r²SCAN+rVV10 predicts that AuO2F (C2221) has a Pugh's ratio B/G of 2.97, a speed of sound (longitudinal) of 2.92 km s⁻¹, a transverse sound velocity of 1.41 km s⁻¹, an average speed of sound of 1.59 km s⁻¹, a Debye temperature (Θ_D) of 198 K and a minimal lattice thermal conductivity (k_min) of 0.57 W/m-K.